{"formula": "NbMnNi4", "sg": "C2/m", "xc": "r²SCAN", "field gradient Vzz (Nb) [×10²¹ V/m²]": 4.21, "field gradient's asymmetry (Nb)": 0.84, "quadrupole coupling size (Nb) [MHz]": 32.6, "highest NQR line (Nb) [MHz]": 5.10, "field gradient Vzz (Mn) [×10²¹ V/m²]": 0.85, "field gradient's asymmetry (Mn)": 0.19}
{"formula": "SiHF3", "sg": "Cmc21", "xc": "vdW-DF-cx", "lowest optical phonon at the zone centre (negative if imaginary) [cm⁻¹]": 60.05}
{"formula": "K3NaRh2O6", "sg": "C2/m", "xc": "r²SCAN", "nearest neighbours (Rh–O) [Å]": 2.04, "nearest neighbours (Na–O) [Å]": 2.30, "nearest neighbours (K–O) [Å]": 2.52}
{"formula": "orthorhombic SrSnO3", "sg": "Pnma", "xc": "HSE06", "electronic permittivity": 3.81, "refractive index": 1.95, "birefringence": 0.008, "reflectance below the gap": 0.104, "electronic polarisability [Å³ per formula unit]": 7.65}
{"formula": "ScGeTe₃", "sg": "P2₁/m, #11", "xc": "r2SCAN+rVV10", "field gradient Vzz (Sc) [×10²¹ V/m²]": 0.40, "field gradient's asymmetry (Sc)": 0.64, "quadrupole coupling size (Sc) [MHz]": 2.14, "highest NQR line (Sc) [MHz]": 0.439, "field gradient Vzz (Ge) [×10²¹ V/m²]": -3.40, "field gradient's asymmetry (Ge)": 0.49}
{"formula": "C₁₄H₁₁FN₂O₃", "sg": "Cc, #9", "xc": "r2SCAN+rVV10", "mean electron mass [electron masses]": 2.90}
{"formula": "amorphous ZrO2", "case": "Pd on Zr's site, mean over sites", "xc": "r²SCAN", "remark": "the same calculation in HSE06 failed its lab check; a learned potential made the glass", "transition level above valence band (+1/0) [eV]": 0.32, "transition level above valence band (0/-1) [eV]": 1.25, "transition level above valence band (-1/-2) [eV]": 1.52, "transition level above valence band (-2/-3) [eV]": 2.98, "transition level above valence band (-3/-4) [eV]": 2.83, "transition level above valence band (+1/-1) [eV]": 0.78}
{"formula": "NbSe", "sg": "P-6m2", "xc": "PET-OMat-S (machine-learned potential)", "volume [Å³ per atom]": 18.1}
{"formula": "CuNbO₃", "sg": "P2₁/c, #14", "case": "O self-interstitial", "xc": "r2SCAN with HSE06 band edges", "remark": "further charges may be stable", "unpaired electrons (charge 0)": 0.00, "unpaired electrons (charge -1)": 1, "unpaired electrons (charge -2)": 0.00}
{"formula": "ZrNi₄As₂", "sg": "P4₂/mnm, #136", "xc": "r²SCAN", "shear modulus [GPa]": 71.7, "Young's modulus [GPa]": 191, "Poisson ratio": 0.33, "density [g/cm³]": 8.58, "hydrostatic bulk modulus [GPa]": 187, "universal anisotropy index": 0.11}
{"formula": "LaGaOSe2", "sg": "Pca21", "xc": "r²SCAN", "rms displacement at 298 K (La, a) [Å]": 0.077, "rms displacement at 298 K (La, b) [Å]": 0.087, "rms displacement at 298 K (La, c) [Å]": 0.077, "rms displacement at 298 K (Ga, a) [Å]": 0.106, "rms displacement at 298 K (Ga, b) [Å]": 0.090, "rms displacement at 298 K (Ga, c) [Å]": 0.101}
{"formula": "SrMnOS", "sg": "Pnma", "xc": "r2SCAN shifted to the HSE06 gap", "onset of direct absorption at 1 per μm [eV]": 3.86, "theoretical onset above band gap [eV]": 0.24, "onset of direct absorption at 10 per μm [eV]": 4.09, "direct absorption at 589 nm [per μm]": 0.00, "efficiency of an ideal solar cell 0.5 μm thick by direct absorption [%]": 0.3}
{"formula": "CoPt₃Si₈", "sg": "Pm-3m, #221", "xc": "MACE-MPA-0 (machine-learned potential)", "lowest optical phonon at the zone centre (negative if imaginary) [cm⁻¹]": 63.13}
{"formula": "C₁₆H₁₂Cl₂HgN₄O₂", "sg": "P-1, #2", "xc": "HSE06", "theoretical least direct gap [eV]": 3.48, "theoretical band gap with spin-orbit coupling [eV]": 2.85, "theoretical least direct gap with spin-orbit coupling [eV]": 3.48}
{"formula": "Zr2MnSi2", "sg": "C2/m", "xc": "r²SCAN", "nearest neighbours (Mn–Si) [Å]": 2.35, "nearest neighbours (Si–Si) [Å]": 2.39, "nearest neighbours (Zr–Si) [Å]": 2.74}
{"formula": "K₂Ca₆Si₄O₁₅", "sg": "P2/c, #13", "case": "Li at the Ca position, site multiplicity 2, Wyckoff letter e, coordinates 0 0.7 0.25", "xc": "r2SCAN with HSE06 band edges", "remark": "further charges may be stable", "unpaired electrons (charge 0)": 1, "unpaired electrons (charge -1)": 0.00}
{"formula": "ferroelectric orthorhombic HfO₂(100)/monoclinic LuNbO₄(010) stack", "xc": "r2SCAN+rVV10", "work of separation [J/m²]": 2.42, "shortest distance across [Å]": 2.21, "interface dipole [eV]": 0.455}
{"formula": "BaSc4O6", "sg": "Cmcm", "xc": "r²SCAN", "reflectance (450 nm) [%]": 5, "reflectance (550 nm) [%]": 12, "reflectance (633 nm) [%]": 26, "reflectance (650 nm) [%]": 30}
{"formula": "cubic Laves phase DyMn₂", "xc": "r²SCAN", "net moment without 4f moments [μB per formula unit]": 0.00}
{"formula": "BiSe2", "sg": "C2/m", "xc": "r2SCAN+rVV10", "elastic constant (C44) [GPa]": 6.2, "elastic constant (C55) [GPa]": 22.7, "elastic constant (C66) [GPa]": 10.0, "elastic constant (C15) [GPa]": -3.5, "elastic constant (C25) [GPa]": -1.6, "elastic constant (C35) [GPa]": 2.8}
{"formula": "double perovskite Sr₂CoNbO₆", "sg": "Fm-3m, #225", "xc": "r2SCAN+U", "electron density of states mass [m_e]": 4.8, "effective density of conduction states at 300 K [per cm³]": 2.7e+20, "distance to the next conduction band [eV]": 0.00, "hole mass [m_e]": 3.9, "hole density of states mass [m_e]": 17, "effective density of valence states at 300 K [per cm³]": 1.7e+21}
{"formula": "Zr₃S₂Se₄", "sg": "P-3m1, #164", "case": "biaxial ε_∥ = +2%, (0001) plane", "xc": "r2SCAN+D3(BJ)", "lowest optical phonon at the zone centre (negative if imaginary) [cm⁻¹]": 20.79}
{"formula": "8H-zinc sulphide", "case": "Fe at the Zn position, on the 2b lattice site, (x, y, z) = (1/3, 2/3, 0.12)", "observed": "ZnS (phase not stated): defect level above the valence band = 1.75 eV (for Fe, single donor (0/+))", "xc": "r2SCAN with HSE06 band edges", "transition level above valence band (+1/0) [eV]": 1.10, "transition level below conduction band (+1/0) [eV]": 2.29, "transition level above valence band (0/-1) [eV]": 2.88, "transition level below conduction band (0/-1) [eV]": 0.51}
{"formula": "C₁₆H₈F₄N₂", "sg": "C2/c, #15", "xc": "r2SCAN+rVV10", "mean Bader basin volume (C) [Å³]": 9.5, "mean Bader basin volume (H) [Å³]": 5.8, "mean Bader basin volume (N) [Å³]": 15.7, "mean Bader basin volume (F) [Å³]": 13.7}